First-principles data

Rb2Na2ThTe4 (space group C2/m); r²SCAN+rVV10; volume of the unit cell 668.0 Å³; number of formula units Z 2
Sc5NbRu8In2 (space group P2/m); N12; volume of the unit cell (Z = 1) 255.1 Å³
CsAlH4 (space group I-4m2); PET-MAD-S 1.6 (machine-learned potential); volume of the unit cell 237.8 Å³; number of formula units Z 2
Ca4NH5 (space group Immm); r2SCAN meta-GGA; volume of the unit cell (20 atoms) 301.0 Å³
B1 LaP; r2SCAN meta-GGA; volume of the unit cell (8 atoms) 223.9 Å³
NiAs-type BaO (space group P63/mmc); HSE06 hybrid DFT; volume of the unit cell (4 atoms) 81.61 Å³
Mg3TaN3 (space group Cmcm); r²SCAN+SOC; volume of the unit cell 366.3 Å³; number of atoms in the cell 28
SnSe (space group P63/mmc); SevenNet-0 (machine-learned potential); volume of the unit cell (Z = 2) 112.3 Å³
Ca3LaFe4C4 (space group I4mm); DFT (PBEsol); volume of the unit cell 380.5 Å³; number of atoms in the cell 24; volume per atom 15.85 Å³
ScYAl2N4 (space group P3m1); DFT (PBE); volume of the unit cell (8 atoms) 107.6 Å³; volume per atom 13.44 Å³
Au2HgSnTe4 (space group I-42m); DFT (PBEsol); volume of the unit cell 520.7 Å³; number of atoms in the cell 16
Cu2Se3 (space group P-1); r²SCAN+rVV10; volume of the unit cell (Z = 2) 217.6 Å³; volume per atom 21.76 Å³